{"formula": "MgPt4Ni2Pd2", "sg": "Imm2", "xc": "MACE-MPA-0 (machine-learned potential)", "cell volume V [Å³]": 263.4, "number of formula units Z": 2}
{"formula": "D8₈ Mn5Si3", "xc": "SCAN", "unit cell volume (16 atoms) [Å³]": 200.0}
{"formula": "Zr4WGe3", "sg": "I4/mcm", "xc": "DFT-HSE06", "cell volume (Z = 4) [Å³]": 585.4, "volume per atom [Å³]": 18.30}
{"formula": "Mn7O12", "sg": "C2/m", "xc": "DFT-PBE", "volume of the unit cell [Å³]": 418.4, "number of formula units Z": 2}
{"formula": "BaSrCuZn", "sg": "R3m", "xc": "HSE12+SOC", "cell volume (hexagonal axes) [Å³]": 440.9, "number of atoms in the cell": 12}
{"formula": "CoNiSi4", "sg": "P4/mmm", "xc": "DFT (LDA)", "unit-cell volume [Å³]": 74.70, "number of formula units Z": 1, "volume per atom [Å³]": 12.45}
{"formula": "CaPdBi", "sg": "F-43m", "xc": "DFT-r2SCAN", "cell volume [Å³]": 308.9, "number of atoms in the cell": 12}
{"formula": "MgSc2TaS6", "sg": "C2/m", "xc": "r2SCAN+rVV10", "conventional cell volume [Å³]": 806.4, "number of formula units Z": 4}
{"formula": "Ta5Te4S4", "sg": "F-43m", "xc": "DFT-PBE", "unit cell volume (Z = 4) [Å³]": 1357}
{"formula": "Sc5TiAs6", "sg": "C2/m", "xc": "DFT-PBEsol", "unit-cell volume [Å³]": 460.7, "number of formula units Z": 2}
{"formula": "Ba3Pt7Al2", "sg": "R-3m", "xc": "DFT-r2SCAN", "unit cell volume (hexagonal axes) [Å³]": 733.7, "number of atoms in the cell": 36}
{"formula": "Ti2W3", "sg": "C2/m", "xc": "PET-OMAD-S (machine-learned potential)", "volume of the unit cell (Z = 2) [Å³]": 156.2}
{"formula": "CaAg2", "sg": "Imma", "xc": "DFT-r2SCAN", "unit cell volume [Å³]": 276.5, "number of formula units Z": 4}
{"formula": "Mg4Ag4Bi3Sb", "sg": "P-43m", "xc": "PET-OMAD-S (machine-learned potential)", "volume of the unit cell (12 atoms) [Å³]": 286.6, "volume per atom [Å³]": 23.88}
{"formula": "Ba2CaO2I2", "sg": "I4/mmm", "xc": "r2SCAN+rVV10", "unit-cell volume (Z = 2) [Å³]": 375.1}
{"formula": "Ba4BiSb", "sg": "I4mm", "xc": "DFT-PBE", "volume of the conventional unit cell (Z = 2) [Å³]": 544.9}
{"formula": "Pt5Ni4Au", "sg": "P4/mmm", "xc": "DFT-PBEsol", "volume of the conventional unit cell (10 atoms) [Å³]": 134.5}
{"formula": "MgCd4S4Se", "sg": "R3m", "xc": "PET-OMat-S (machine-learned potential)", "cell volume (hexagonal axes) [Å³]": 787.8, "number of formula units Z": 3}
{"formula": "CsThBrCl3F", "sg": "Pnma", "xc": "r2SCAN+rVV10", "volume of the conventional unit cell (28 atoms) [Å³]": 1022}
{"formula": "Ba6ZrSe5O3", "sg": "Fmm2", "xc": "DFT-PBEsol", "unit cell volume (Z = 4) [Å³]": 1756}
{"formula": "LaPdSi2", "sg": "Cmcm", "xc": "HSE12+SOC", "cell volume (16 atoms) [Å³]": 310.6}
{"formula": "ordered Mg0.75Hg0.25S", "sg": "P-43m", "xc": "PBEsol+D4", "conventional cell volume (8 atoms) [Å³]": 182.3}
{"formula": "tetragonal WO3", "sg": "P4/ncc", "xc": "PET-OMAD-S (machine-learned potential)", "unit cell volume (Z = 4) [Å³]": 218.6, "volume per atom [Å³]": 13.66}
{"formula": "Cs2Sn2O3", "sg": "R3m", "xc": "r2SCAN+rVV10", "volume of the conventional unit cell (hexagonal axes, Z = 3) [Å³]": 559.4}